{"formula": "yttrium nickel gallium germanide (Y2NiGaGe5)", "sg": "No. 38", "xc": "anisotropic Eliashberg theory in r2SCAN", "anisotropic Eliashberg Tc with the r2SCAN functional (incl. SOC correction, if any) [K]": 2.7}
{"formula": "barium palladium germanide (BaPd3Ge)", "sg": "No. 74", "xc": "anisotropic Eliashberg theory in r2SCAN", "anisotropic Eliashberg Tc with the r2SCAN functional (incl. SOC correction, if any) [K]": 0.4}